At the PET-OMat-S (machine-learned potential) level, PuIn2 in Cmmm (remark: not the ground state) shows a volume of the conventional unit cell of 153.4 Å³ and a number of formula units Z of 2.
At the DFT (PBE) level, Ga<sub>2</sub>AgCo in Amm2, orthorhombic shows a volume of the conventional unit cell (Z = 2) of 136.7 Å³.
At the r2SCAN meta-GGA level, Pb4Cd2S3Se3 in C2/m shows a volume of the conventional unit cell of 621.6 Å³ and a number of atoms in the cell of 24.
At the r2SCAN meta-GGA level, Hg<sub>3</sub>CdSeTe<sub>3</sub> in Cm, monoclinic shows a volume of the conventional unit cell of 543.2 Å³ and a number of formula units Z of 2.
According to r2SCAN meta-GGA, AlSc<sub>2</sub> in I4/mcm, tetragonal has a volume of the conventional unit cell of 272.3 Å³ and a number of atoms in the cell of 12.
According to HSE06 hybrid DFT, CaTe<sub>2</sub> in Pa-3, cubic has a volume of the conventional unit cell (Z = 4) of 434.6 Å³ and a volume per atom of 36.22 Å³.
According to SevenNet-0 (machine-learned potential), Fe<sub>3</sub>Li<sub>2</sub>TeO<sub>8</sub> in P6<sub>3</sub>mc, hexagonal has a volume of the conventional unit cell of 311.4 Å³, a number of formula units Z of 2 and a volume per atom of 11.12 Å³.
According to DFT (PBEsol), CsCa4As3 in P4/mmm has a volume of the conventional unit cell of 279.9 Å³ and a number of atoms in the cell of 8.
At the r2SCAN meta-GGA level, Be<sub>2</sub>C<sub>3</sub> in Pnnm, orthorhombic shows a volume of the conventional unit cell of 82.25 Å³, a number of atoms in the cell of 10 and a volume per atom of 8.225 Å³.
At the DFT (PBE) level, strontium titanium trioxide in Amm2, orthorhombic shows a volume of the conventional unit cell of 123.3 Å³ and a number of formula units Z of 2.
According to DFT (PBEsol), Y<sub>4</sub>Te<sub>3</sub>S<sub>4</sub> in C2/m, monoclinic has a volume of the conventional unit cell of 587.0 Å³ and a number of atoms in the cell of 22.
According to r2SCAN+rVV10, Al<sub>2</sub>C<sub>4</sub>As<sub>2</sub>N<sub>2</sub>H<sub>16</sub>S<sub>7</sub> in C2/c, monoclinic has a volume of the conventional unit cell of 1709 Å³ and a number of atoms in the cell of 132.
According to DFT (PBE), TiZrCaSrO<sub>6</sub> in F-43m, cubic has a volume of the conventional unit cell (40 atoms) of 522.1 Å³.
At the r2SCAN+D3(BJ) level, NbRuRhAl in P4mm shows a volume of the conventional unit cell (4 atoms) of 57.39 Å³.
According to r2SCAN+U, perovskite lanthanum vanadium trioxide in Pnma, orthorhombic has a volume of the conventional unit cell of 243.2 Å³ and a number of formula units Z of 4.
According to rVV10, PtHf<sub>2</sub>Se<sub>3</sub>STe<sub>2</sub> in Cm, monoclinic has a volume of the conventional unit cell of 466.9 Å³, a number of formula units Z of 2 and a volume per atom of 25.94 Å³.